We ran PBE on Li3Ta2NbO9 [P-3m1, #164] and found that its cell volume (15 atoms) is 187.2 Å³ and its volume per atom is 12.48 Å³. When AgCu3In [P-1, #2] is calculated with PBEsol, the conventional cell volume is 145.2 Å³, the number of formula units Z is 2 and the volume per atom is 14.52 Å³. We ran r²SCAN on Y11PdF36 [P1] and found that its unit cell volume is 552.5 Å³, its number of atoms in the cell is 48 and its volume per atom is 11.51 Å³. We ran r2SCAN+rVV10 on LiBaBi [P63/mmc, #194] and found that its unit cell volume (Z = 2) is 198.1 Å³. When BiZn8Ga15Ge8N32 [I-4, #82] is calculated with r2SCANh, the cell volume V is 1472 Å³ and the number of formula units Z is 2. We ran PBE on Ge5Sn [Imm2, #44] and found that its unit cell volume is 310.0 Å³ and its number of formula units Z is 2. When In3Al2P4Sb [Imm2, #44] is calculated with HISS+SOC, the volume of the conventional unit cell is 494.1 Å³ and the number of formula units Z is 2. We ran HSE06 on SrHfNb2O8 [C2/m] and found that its cell volume is 407.4 Å³ and its number of formula units Z is 2. We ran PBEsol on calcite-type FeBO3 (remark: not the ground state) and found that its unit cell volume (hexagonal axes) is 267.5 Å³, its number of formula units Z is 6 and its volume per atom is 8.917 Å³. We ran SevenNet-l3i5 (machine-learned potential) on Ta2RuCo [P4/mmm, #123] and found that its cell volume V (Z = 1) is 60.40 Å³. We ran r²SCAN on CoAl3 [P63/mmc, #194] and found that its conventional cell volume (8 atoms) is 110.0 Å³. We ran r²SCAN on Sc4AsS4 [I4/m, #87] and found that its volume of the conventional unit cell (18 atoms) is 364.1 Å³.